Simulation summary

Within r2SCAN, Ni15Cu4Ga (P4/mmm) is found to have a Fermi-level DOS projected onto Ni 3d orbitals (per eV per Ni atom) of 0.82, a Fermi-level DOS projected onto Cu 3d orbitals (per eV per Cu atom) of 0.24, a Fermi-level DOS projected onto Ga 4s orbitals (per eV per Ga atom) of 0.11 and a Fermi-level DOS projected onto Ga 4p orbitals (per eV per Ga atom) of 0.17.